crystal, space group, case, method, remark, result, observed
Ir₂RuV₃, "P4/mmm, #123", -, r2SCAN, -, field gradient Vzz (Ru) 8.04 ×10²¹ V/m²; field gradient's asymmetry (Ru) 0.00; quadrupole coupling size (Ru) 89.5 MHz; highest NQR line (Ru) 26.8 MHz, -
CeCa₂LiTe₄, "P2/m, #10", -, r2SCAN+rVV10 shifted to the HSE06 gap, -, calculated onset above band gap 1.02 eV; onset of direct absorption at 10 per μm 3.17 eV; direct absorption at 589 nm 0.20 per μm; efficiency of an ideal solar cell 0.5 μm thick by direct absorption 9.1 %, -
La3AsO7, Cmcm, -, r2SCAN, -, hole mass (along c) 4.0 m_e; hole mass (along b) 6.8 m_e; hole mass (along a) 14 m_e, -
La2Y2Si2O, I4/mmm, -, r2SCAN, -, net magnetic moment 0.21 μB per atom, -
Al₃O₇P, "R3m, #160", mobile electrons, HSE06 with spin–orbit coupling, -, highest power factor over relaxation time (300 K) 2.7 ×10¹⁰ W/(m K² s); highest power factor over relaxation time (600 K) 7.6 ×10¹⁰ W/(m K² s); highest power factor over relaxation time (900 K) 14 ×10¹⁰ W/(m K² s), -
wurtzite CdTe, P63mc, -, PBEsol, -, lowest optical phonon at the zone centre (negative if imaginary) 26.92 cm⁻¹, -
Mo₂Ti, "Cmmm, #65", -, PBEsol, -, bulk modulus 214 GPa, -
AuCuPd₂, "R-3m, #166", -, r2SCAN, -, formation energy -0.07 eV per atom, -
HfZrO4, Pc, "W on Hf's site next to a vacancy of Hf, an ordered alloy", HSE06, some electrons of W_Hf–v_Hf(-7) may be the host's own; W_Hf–v_Hf(-7) may not be converged; W_Hf–v_Hf can rearrange into a lower defect; a level of W_Hf–v_Hf may be missing; shallow levels aren't counted, lowest stable charge -7 e, -
Bi₂Rh₂Sr, "P2₁/m, #11", -, r2SCAN, -, colour CIELAB (L*) 76; colour CIELAB (a*) 0.00; colour CIELAB (b*) 15; colour CIELAB (C*) 15, -
coesite (SiO2), C2/c, (13-1) surface, r2SCAN, -, surface energy 2.09 J/m², "SiO2 (amorphous): mean surface energy 0.259 J/m² (296 K, heat of solution)"
C₁₄H₁₄MnN₁₀, "P2₁/c, #14", -, r2SCAN+rVV10, -, "electrons per atom (filled shells, Mn 3d) 5.2; band centre from the valence band top (filled shells, Mn 3d) -2.01 eV; electrons per atom (filled shells, C 2p) 2.6; band centre from the valence band top (filled shells, C 2p) -6.03 eV; electrons per atom (filled shells, N 2p) 3.2; band centre from the valence band top (filled shells, N 2p) -5.31 eV", -
Ga₂Ni₃Mn, "P-3m1, #164", "biaxial ε_∥ = +0.75%, (0001) plane", HSE06, -, net magnetic moment 1.00 μB per atom, -
LaAu2Ag2, I4/mmm, "(101) surface, 11.5 Å film", HSE06, -, density of states within about 0.2 eV of the Fermi level 0.374 states/eV per atom, -
Al₂SrSb₂, "R-3m, #166", -, r2SCAN+rVV10, -, mean Bader basin volume (Sr) 20.7 Å³; mean Bader basin volume (Al) 12.9 Å³; mean Bader basin volume (Sb) 48.3 Å³, -
Mg4NiO4(OH)2, R-3m, -, r2SCAN+U+rVV10, -, shear modulus 84 GPa; Young's modulus 202 GPa, -